First-principles data

NaClO2 (C2/c); HSE06, on r2SCAN's cells; HSE06 gap's slope with pressure -51.4 meV per GPa; slope of the HSE06 band gap with the logarithm of the volume 1.27 eV
Cs2OsO4F2 (R3); HSE06, on r2SCAN's cells; HSE06 gap's slope with pressure -119.8 meV per GPa